Computed values

Calculations on orthorhombic Hf3CAs (Cmcm, No. 63) with DFT (r2SCAN) yield a density of 12.55 g/cm³, an energy above competing phases of -33 meV/atom, a cohesive energy of 6.99 eV/atom and a states at Fermi level of 0.36 per eV per atom.